DFT results

crystal  symmetry  case  method  remark  result  experiment
Ni<sub>3</sub>SrO<sub>6</sub>  No. 12  -  r2SCAN+U  -  density 4.95 g/cm³; energy above competing phases 31 meV/atom  -
In5PdPa  P4/mmm, #123  -  r2SCAN meta-GGA  -  density 9.20 g/cm³; energy above competing phases -5 meV/atom; cohesive energy 3.58 eV/atom; states at Fermi level 0.42 per eV per atom  -
amorphous Fe<sub>60</sub>Ni<sub>21</sub>Zr<sub>19</sub>  -  -  r2SCAN meta-GGA  a learned potential made the glass  density 7.69 g/cm³  -
CuAu-ordered Ga<sub>2</sub>AsP  -  -  r2SCAN meta-GGA  -  density 4.75 g/cm³; energy above competing phases 8 meV/atom; cohesive energy 3.47 eV/atom  -
Ir<sub>2</sub>Sc<sub>2</sub>FeNa<sub>3</sub>O<sub>9</sub>  No. 194  -  r2SCAN meta-GGA  -  density 6.43 g/cm³; energy above competing phases 63 meV/atom; cohesive energy 5.36 eV/atom; states at Fermi level 0.00 per eV per atom  -
Ti<sub>2</sub>PdFe  No. 123  -  GGA-PBEsol  -  density 7.636 g/cm³; mean distance to the nearest neighbour 2.632 Å; lattice constant a 4.249 Å; lattice constant c 3.107 Å; mean distance from the Fe site to its 12 nearest neighbours 2.756 Å  -
α-tin  No. 227  (001) plane strained biaxially by -2.4%  r2SCAN meta-GGA  -  density 5.716 g/cm³; mean distance to the nearest neighbour 2.820 Å; shortest distance from Sn to its first shell of neighbours 2.820 Å; longest distance from Sn to its first shell of neighbours 2.820 Å; strain normal to the (001) plane 2.214 %  unstrained Sn (α (gray tin, diamond cubic), Fd-3m): density 5.77 g/cm³
amorphous 69TiO<sub>2</sub>–14.9Nb<sub>2</sub>O<sub>5</sub>–16.1HfO<sub>2</sub> (mol%)  -  -  r2SCAN+rVV10  a learned potential made the glass  density 4.94 g/cm³  -